Simulation summary

Within PET-OMAD-S (machine-learned potential), AgCuSc2S4 (space group I-42m) is found to have a unit cell volume of 345.3 Å³ and a number of formula units Z of 2.
Within LDA, B1 CdSe is found to have a conventional cell volume (8 atoms) of 175.5 Å³.
Within r²SCAN+rVV10, orthorhombic Nb₅MoSb₄Te₁₀ (space group Fmm2) is found to have a volume of the conventional unit cell (Z = 4) of 1905 Å³.
tetragonal SrLa₄Zn₅ (space group P4/mmm) was studied in r²SCAN+rVV10, where its conventional cell volume equals 264.9 Å³, its number of formula units Z equals 1 and its volume per atom equals 26.49 Å³.
trigonal Ga₂PAs (space group P3m1) was studied in PBEsol, where its volume of the conventional unit cell equals 85.29 Å³ and its number of formula units Z equals 1.
Within GFN1-xTB (tight binding), monoclinic Pb₆SSe₅ (space group C2/m) is found to have a unit cell volume (Z = 2) of 611.3 Å³ and a volume per atom of 25.47 Å³.
Within r²SCAN, rhombohedral Pd₃Cl₈ (space group R3̄m) is found to have a unit cell volume (hexagonal axes) of 792.7 Å³ and a number of atoms in the cell of 33.
Within r²SCAN, trigonal SrZn₂P₂ (space group P3̄m1) is found to have a conventional cell volume of 102.4 Å³, a number of formula units Z of 1 and a volume per atom of 20.48 Å³.
Within PBE, tetragonal Sr₃Mn₂O₇ (space group I4/mmm) is found to have a unit cell volume (24 atoms) of 294.5 Å³ and a volume per atom of 12.27 Å³.
monoclinic K₂SnZn₂Te₄ (space group C2/m) was studied in PBEsol+U, where its unit cell volume equals 569.8 Å³ and its number of atoms in the cell equals 18.
BiMgTe (space group R-3m) was studied in r²SCAN, where its conventional cell volume (hexagonal axes, 18 atoms) equals 644.4 Å³.
Within r²SCAN+U, Tl4TiSnO6 (space group Pmn21) is found to have a unit cell volume of 494.6 Å³ and a number of atoms in the cell of 24.
rock-salt TlCl (space group Fm3̄m) was studied in PBE, where its volume of the unit cell equals 281.7 Å³ and its number of atoms in the cell equals 8.
C6H8I4N4Pb (space group C2/c) was studied in r²SCAN+rVV10, where its volume of the conventional unit cell equals 1565 Å³ and its number of formula units Z equals 4.
PbMg4SSe4 (space group R3m) was studied in MACE-MPA-0 (machine-learned potential), where its volume of the conventional unit cell (hexagonal axes, 30 atoms) equals 660.5 Å³.
Within r²SCAN, tetragonal Zr₂Ti₅Al₁₃ (space group P4/mmm) is found to have a volume of the unit cell (20 atoms) of 329.2 Å³.
Within r²SCAN+D3(BJ), triclinic BiSbP₂S₂ (space group P1) is found to have a unit cell volume (Z = 1) of 160.3 Å³.
Within PET-MAD-S 1.6 (machine-learned potential), rock-salt MgS is found to have a volume of the conventional unit cell of 141.2 Å³ and a number of atoms in the cell of 8.
orthorhombic Sc₃GeTe₂ (space group Fddd) was studied in PET-OMAD-S (machine-learned potential), where its unit cell volume equals 2216 Å³ and its number of atoms in the cell equals 96.
Within LDA, K4ZnCSe (space group R3m) is found to have a unit cell volume (hexagonal axes, Z = 3) of 596.1 Å³.
monoclinic In₂GaAl₃As₆ (space group Cm) was studied in LDA, where its volume of the conventional unit cell (Z = 2) equals 578.2 Å³.
Within r²SCAN, tetragonal In₃AgGa₄S₈ (space group P4/m) is found to have a conventional cell volume (16 atoms) of 361.3 Å³.
orthorhombic BeAl₂C₂ (space group Pnma) was studied in r²SCAN, where its unit-cell volume equals 200.6 Å³ and its number of atoms in the cell equals 20.
orthorhombic InGaS₃ (space group Cmc2₁) was studied in rev-vdW-DF2, where its unit cell volume equals 450.6 Å³ and its number of formula units Z equals 4.
rhombohedral K₂ZnS₂O₆ (space group R3̄m) was studied in PW91, where its unit cell volume (hexagonal axes, Z = 3) equals 471.0 Å³.
Within PBEsol+D3(BJ), CdHg3S4 (space group R3m) is found to have a unit cell volume (hexagonal axes) of 595.0 Å³, a number of formula units Z of 3 and a volume per atom of 24.79 Å³.
Within PBEsol, tetragonal In₂Ga₃N₅ (space group I4̄m2) is found to have a conventional cell volume (20 atoms) of 258.1 Å³.
Cu2Mg28InAlO32 (space group Cmmm) was studied in r²SCANh, where its volume of the unit cell equals 1201 Å³ and its number of formula units Z equals 2.
Within r²SCAN, Nb7S8 (space group P3m1) is found to have a unit cell volume of 253.8 Å³, a number of formula units Z of 1 and a volume per atom of 16.92 Å³.
Within r²SCAN, tetragonal Pt₂Ge (space group I4/mmm) is found to have a volume of the conventional unit cell of 99.66 Å³, a number of atoms in the cell of 6 and a volume per atom of 16.61 Å³.
orthorhombic GeSi₇ (space group Pmm2) was studied in Tersoff (force field), where its conventional cell volume (8 atoms) equals 162.7 Å³.
Within r²SCAN, tetragonal Co₂(PO₄)F (space group I4₁/amd) is found to have a unit cell volume (32 atoms) of 361.9 Å³.